Sr2Sn3O8 (P6_3mc, #186) | r2SCAN meta-GGA (remark: signs depend on the cell's orientation) | piezoelectric stress coefficient e15 0.24 C/m² | piezoelectric stress coefficient e31 0.32 C/m² | piezoelectric stress coefficient e33 -0.18 C/m²
ScTiGe4 (Amm2) | r2SCAN meta-GGA | bulk modulus 99 GPa
C11H11ClN2O2S (P-1, #2) | r2SCAN+rVV10 | hole mass 2° off [110] 1.5 m_0 | hole mass 10° off [011] 30 m_0 | hole mass 29° off [1−11] 45 m_0
4H-SiC, nearest-neighbor Be_Si–Ge_Si pair | HSE06 hybrid DFT | complex binding energy for (Be_Si–Ge_Si)[0] from Be_Si[0] + Ge_Si[0] (> 0 is attractive) 0.00 eV | complex binding energy for (Be_Si–Ge_Si)[−] from Be_Si[−] + Ge_Si[0] (> 0 is attractive) -0.01 eV | complex binding energy for (Be_Si–Ge_Si)[2−] from Be_Si[2−] + Ge_Si[0] (> 0 is attractive) -0.01 eV
Fe2ZnGaAl2 (Amm2, #38) | MACE-MPA-0 (machine-learned potential) | excess enthalpy over a mechanical mixture of I4mm FeGaAl and I4mm FeZnAl -11.01 meV per atom
wurtz-stannite Cu2CdSiSe4 | r2SCAN meta-GGA | formation energy from the elements -0.5 eV atom⁻¹
SrMgPt2Al2 (P-3m1, #164) | r2SCAN meta-GGA | bulk modulus 79 GPa
NaBa3SbO6 (R-3c), at 600 K | r2SCAN meta-GGA | κL 2.1 W/(m K) | isotopically pure lattice thermal conductivity 2.1 W/(m K) | lattice thermal conductivity at a crystallite size of 100 nm 1.7 W/(m K) | lattice contribution to the thermal diffusivity 0.86 mm²/s | constant-volume heat capacity 2.39 MJ/(m³ K) | anharmonic phonon linewidth as a percentage of phonon frequency (weighted by heat capacity) 4.8
Bi4SiSe7 (P-3m1, #164), Va_Bi, 2d position, fractional coordinates 1/3, 2/3, 0.15 | r2SCAN+rVV10 with HSE06 band edges (remark: further charges may be stable; By its imaginary polar vibration the perfect crystal would distort at 0 K, and these numbers are for the undistorted form) | (+/0) thermodynamic transition level below the conduction band edge 0.49 eV | (0/−) thermodynamic transition level above the valence band edge 0.64 eV | (0/−) thermodynamic transition level below the conduction band edge 0.17 eV
In8As5Sb3 (Pm, #6), Ga_In (site 8 of 8), on 1 of 16 sublattice sites | SevenNet-0+D3(BJ) (machine-learned potential) | substitutional energy -0.2 eV
CaAl2C2 (P-3m1, #164) | r2SCAN+SOC | formation energy from the elements -0.4 eV atom⁻¹
HgInGaS4 (P2), 2 + 2 superlattice | DFT (PBEsol) | CBM effective mass 0.17 m_0
MnFe6CoB4 (Cmm2, #35), neutral C_i, periodic cell with 36 atoms | HSE06 hybrid DFT | near-Fermi-level density of states (DOS, window half-width ≈ 0.4 eV) 0.271 states/eV per atom | near-EF spin polarization -22.68 % | total magnetization of the cell 59.65 μB | highest spin moment of any atom 3.250 μB
V2Pt (Fmmm, #69) | LDA (VWN) | near-Fermi-level density of states (DOS, window half-width ≈ 0.2 eV) 1.206 states/eV per atom | average Fermi velocity 2.874 10⁵ m/s
YZr2Ir3 (P4/mmm, #123) | r2SCAN meta-GGA | plasma energy ħω_p 4.62 eV | rms electron group velocity at EF 4.56 ×10⁵ m/s | figure of merit ρ0λ 11.0 ×10⁻¹⁶ Ω m² | ħω_p,min 4.28 eV | plasma frequency along the direction where it is highest 4.79 eV | figure of merit ρλ along the optimal transport axis 10.1 ×10⁻¹⁶ Ω m²
K3Hg4 (Immm, #71) | r2SCAN meta-GGA | shortest Hg–Hg distance 2.95 Å | shortest K–Hg distance 3.53 Å